Simulation summary

r2SCAN+rVV10 predicts that the (110) surface of UTeO6 (Cmcm) has a surface EA (semi-local DFT) of 4.32 eV and a surface ionization potential (semilocal DFT) of 6.22 eV. r2SCAN+rVV10 gives Al2CdPoTe3 (001) (P1) a surface EA (semi-local DFT) of 4.10 eV and a surface ionization potential (semilocal DFT) of 6.07 eV.